DFT results

According to PET-MAD-S 1.6+D3(BJ) (machine-learned potential), Hf2Sn3S2Se8 in P3m1 has a cell volume (15 atoms) of 377.4 Å³.
According to MACE-MPA-0 (machine-learned potential), GaBP2 in P-4m2 has a conventional cell volume of 125.2 Å³, a number of atoms in the cell of 8 and a volume per atom of 15.65 Å³.
According to PBE+D3(BJ), AlB5P6 in P-62m has a volume of the unit cell (12 atoms) of 195.3 Å³.
According to PBE+U, AgNiTaO4 in P4322 has a unit cell volume (Z = 4) of 356.4 Å³.
According to PET-MAD-S 1.6 (machine-learned potential), ordered SnSe1.25S0.75 in P1 has a volume of the unit cell of 363.9 Å³, a number of atoms in the cell of 12 and a volume per atom of 30.32 Å³.
At the DFT (LDA) level, rhombohedral tungsten disulfide shows a unit cell volume (hexagonal axes) of 154.0 Å³ and a number of atoms in the cell of 9.
At the r2SCAN+rVV10 level, LiCaSb in P4/nmm shows a unit cell volume of 148.3 Å³ and a number of atoms in the cell of 6.
According to r2SCAN+rVV10, CaP2O6 in C2/c has a conventional cell volume (36 atoms) of 475.9 Å³ and a volume per atom of 13.22 Å³.